Simulation summary

wurtzite gallium antimonide | WC | unit cell volume (4 atoms) 116.6 Å³
LTB (Li₂B₄O₇) (I4₁cd) | HSE06 hybrid DFT | cell volume 963.0 Å³ | number of atoms in the cell 104
Ta₂MoPd (P4/mmm) | PET-MAD-S 1.6 (machine-learned potential) | cell volume V 66.37 Å³ | number of atoms in the cell 4
La₄Ga₃Tl (Pmm2) | PET-OMAD-S (machine-learned potential) | cell volume 224.0 Å³ | number of atoms in the cell 8
Cr2Co (Fd-3m) | HISS | unit-cell volume 260.4 Å³ | number of formula units Z 8 | volume per atom 10.85 Å³
Ba2Zn2Sb2O (P63/mmc) | r2SCAN+rVV10 | unit cell volume (Z = 2) 364.7 Å³ | volume per atom 26.05 Å³
ordered TlGaSe₀.₅Te₁.₅ (Cmmm) | GGA-PBEsol | unit cell volume (32 atoms) 913.1 Å³
PdCo7Ge4 (P-3m1) | GGA-PBEsol | unit cell volume (Z = 1) 138.3 Å³
LiZn (Pmma) | GGA-PBEsol | cell volume (Z = 2) 56.80 Å³
VOSe (Pmn21) | GGA-PBEsol | cell volume V (6 atoms) 87.18 Å³ | volume per atom 14.53 Å³
Ni₄InAl₃ (P4/mmm) | DFT-LDA | conventional cell volume 97.46 Å³ | number of formula units Z 1 | volume per atom 12.18 Å³
Ti4NbC2N3 (R3m) | DFT-LDA | unit cell volume (hexagonal axes, Z = 3) 289.2 Å³
Mn5Fe2Ni3 (P4/mmm) | GGA-PBEsol | cell volume (10 atoms) 113.2 Å³ | volume per atom 11.32 Å³
Ca₂ScWO₆ (C2/m) | r2SCAN meta-GGA | unit cell volume 242.7 Å³ | number of formula units Z 2 | volume per atom 12.14 Å³
Na6CdGe2 (C2/m) | r2SCAN meta-GGA | unit cell volume 469.8 Å³ | number of atoms in the cell 18 | volume per atom 26.10 Å³
SrBiO₂Br (P2₁/m) | HSE06 hybrid DFT | cell volume V (Z = 2) 232.9 Å³ | volume per atom 23.29 Å³
Hg₂STe (P3m1) | Stillinger-Weber (force field) | unit-cell volume 116.0 Å³ | number of formula units Z 1
Cr₆Si₅ (Ibam) | r2SCAN meta-GGA | conventional cell volume 539.9 Å³ | number of formula units Z 4
VTeSe (P3m1) | PBE+D3(BJ) | unit cell volume (3 atoms) 63.44 Å³
ordered Cs₀.₅Rb₀.₅SnI₃ (P6₃/mmc) | r2SCAN+rVV10 | unit cell volume 918.4 Å³ | number of atoms in the cell 20 | volume per atom 45.92 Å³
Pb2AlBr7 (P31m) | r2SCAN+rVV10 | volume of the unit cell (Z = 1) 350.1 Å³ | volume per atom 35.01 Å³
Mo₃TcN₄ (P6₃mc) | r2SCAN meta-GGA | cell volume V (16 atoms) 159.4 Å³ | volume per atom 9.960 Å³
ordered Si₀.₅Ge₀.₅ (P-3m1) | GFN1-xTB (tight binding) | volume of the conventional unit cell 92.23 Å³ | number of atoms in the cell 4
La₂Co₁₂P₇ (P-6) | r2SCAN meta-GGA | unit-cell volume (21 atoms) 262.7 Å³ | volume per atom 12.51 Å³